{"compound": "La2Pd7In12", "space_group": "P-6", "method": "r2SCAN meta-GGA", "energy above the hull (EAH) [meV atom⁻¹]": 38, "E_coh per atom [eV atom⁻¹]": 3.72, "DOS at EF [per eV per atom]": 0.30, "bare Sommerfeld coefficient [mJ/(mol K²)]": 14.7, "crystallographic density Dx [g/cc]": 8.89}
{"compound": "intermetallic NbPd9Sn2", "space_group": "P4/mmm", "method": "r2SCAN meta-GGA", "energy above the hull (EAH) [meV atom⁻¹]": 7, "E_coh per atom [eV atom⁻¹]": 4.63, "DOS at EF [per eV per atom]": 0.32, "bare Sommerfeld coefficient [mJ/(mol K²)]": 9.1, "crystallographic density Dx [g/cc]": 11.3, "DFT+SOC formation energy [eV atom⁻¹]": -0.470}
{"compound": "La5Zn2Sn5", "space_group": "C2/m", "method": "r2SCAN meta-GGA", "energy above the hull (EAH) [meV atom⁻¹]": 67, "E_coh per atom [eV atom⁻¹]": 4.02, "DOS at EF [per eV per atom]": 0.51, "bare Sommerfeld coefficient [mJ/(mol K²)]": 14.5, "crystallographic density Dx [g/cc]": 6.69, "DFT+SOC formation energy [eV atom⁻¹]": -0.781}
{"compound": "magnesium manganese chromium selenide (MgMnCr2Se6)", "space_group": "R3", "method": "r2SCAN meta-GGA", "energy above the hull (EAH) [meV atom⁻¹]": 88, "E_coh per atom [eV atom⁻¹]": 3.55, "DOS at EF [per eV per atom]": 0.03, "bare Sommerfeld coefficient [mJ/(mol K²)]": 0.8, "crystallographic density Dx [g/cc]": 5.28}